Simulation summary

According to r2SCAN, Sc6Ag5Au (Cmmm) has a wavelength of the dip in reflectivity of 530 nm and a reflectance at the dip of 30 %. According to r2SCAN, LaCo4Zn8 (I4/mmm) has a modulus of elasticity in shear of 36.9 GPa, an E-modulus of 99.0 GPa, a Poisson's ratio (μ) of 0.34, a ρ of 7.90 g cm⁻³, a K of 105 GPa and a universal elastic anisotropy (AU) of 2.4.